When thallium bismuth selenide (TlBiSe2) (R-3m, No. 166) is calculated with r2SCAN meta-GGA, the computed least direct gap is 0.47 eV. When minrecordite (C2CaO6Zn) is calculated with HSE06 hybrid DFT, the computed least direct gap is 7.12 eV. When F7MnTa (Imma, No. 74) is calculated with r²SCAN+U, the computed least direct gap is 3.17 eV. When BaFeH8 (I-4m2) is calculated with HSE06 hybrid DFT, the computed least direct gap is 4.38 eV and the density is 3.63 g/cm³. We ran r²SCANh on TlFe(CO3)2 (R-3) and found that its computed least direct gap is 2.96 eV and its density is 4.90 g/cm³. We ran HSE06 hybrid DFT on trisodium heptaphosphide (Na3P7) (R3c, No. 161) and found that its computed least direct gap is 2.64 eV. When Ag2PtCl6 (P-31m) is calculated with r²SCAN+rVV10, the computed least direct gap is 1.35 eV. When O6TeU (Cmcm, No. 63) is calculated with HSE06+D3, the computed least direct gap is 3.52 eV, the density is 5.62 g/cm³ and the energy above competing phases is 17 meV/atom. When Cu2KP (P4/nmm, No. 129) is calculated with HSEsol, the computed least direct gap is 0.91 eV, the density is 3.75 g/cm³ and the energy above competing phases is -13 meV/atom. We ran HSE06 hybrid DFT on Ca3Fe2I2O5 (I4/mmm, No. 139) and found that its computed least direct gap is 3.17 eV. When Br3CuI3Li5 (Cm, No. 8) is calculated with r²SCAN+D4, the computed least direct gap is 3.43 eV. When Ge2S7Sr7Te2 (Pmn21, No. 31) is calculated with HSE06 hybrid DFT, the computed least direct gap is 1.22 eV. We ran HSE06 hybrid DFT on Ag2AlInTe4 (I-4, No. 82) and found that its computed least direct gap is 1.48 eV. We ran HSE06 hybrid DFT on Cs2PbF6 (P-3m1) and found that its computed least direct gap is 5.80 eV. We ran r²SCAN+U on Fe2VO5 (C2/c) and found that its computed least direct gap is 1.33 eV. We ran HSEsol on AgBP4Si2 (I-4, No. 82) and found that its computed least direct gap is 1.08 eV and its density is 3.70 g/cm³. When Ba2YInS5 (Cmc21) is calculated with HSE06 hybrid DFT, the computed least direct gap is 2.71 eV. We ran HSE06 hybrid DFT on AlGeHSr (P3m1, No. 156) and found that its computed least direct gap is 1.80 eV, its density is 4.03 g/cm³ and its energy above competing phases is -61 meV/atom. When Ga2H8KLi (R-3, No. 148) is calculated with HSE06 hybrid DFT, the computed least direct gap is 6.41 eV. When strontium uranate (SrUO4) (R-3m, No. 166) is calculated with HSE06 hybrid DFT, the computed least direct gap is 3.93 eV. We ran HSEsol on HgRa2Se2 (P4/nmm, No. 129) and found that its computed least direct gap is 1.82 eV, its density is 7.52 g/cm³ and its energy above competing phases is 84 meV/atom. We ran r²SCAN+rVV10 on InLiNa2P2 (Ibam, No. 72) and found that its computed least direct gap is 1.55 eV. We ran HSE06 hybrid DFT on Ge2Hg3Se8Tl2 (P222, No. 16) and found that its computed least direct gap is 1.85 eV. We ran HSE06 hybrid DFT on BiF2KO (P4/nmm, No. 129) and found that its computed least direct gap is 5.04 eV. When CsF6GeRb (P3m1, No. 156) is calculated with HSE06 hybrid DFT, the computed least direct gap is 8.44 eV and the energy above competing phases is 16 meV/atom. When potassium hexafluoroarsenate (KAsF6) (Fm-3m, No. 225) is calculated with DFT (PBE), the computed least direct gap is 5.44 eV. When lead fluoride (PbF2) (P-3m1, No. 164) is calculated with HSE06 hybrid DFT, the computed least direct gap is 5.14 eV, the density is 7.33 g/cm³ and the energy above competing phases is 114 meV/atom. When PbF2 (CaF2 type, Fm-3m) is measured, the band gap is 5.0 eV (approximate). When PbF2 (phase not stated) is measured, the density is 8.2 g/cm³ (given as relative density). We ran r2SCAN meta-GGA on Al4C4Ce (I4/m, No. 87) and found that its computed least direct gap is 0.73 eV. We ran r2SCAN meta-GGA on O5OsSr2 (C2/c, No. 15) and found that its computed least direct gap is 0.52 eV. When NaO3RbTi (C2/c, No. 15) is calculated with r²SCAN+rVV10, the computed least direct gap is 4.13 eV. We ran HSE06+D3 on (C4H5O2N3)(NH3) (P1) and found that its computed least direct gap is 3.91 eV, its density is 1.50 g/cm³ and its energy above competing phases is 102 meV/atom. We ran HSE06 hybrid DFT on arsenic trisulfide (As2S3) (P31m, No. 157) and found that its computed least direct gap is 2.06 eV. In the lab, As2S3 (phase not stated) shows a smallest direct gap of 2.9 eV (single crystal, 10 K, strong direct-transition edge, optical absorption).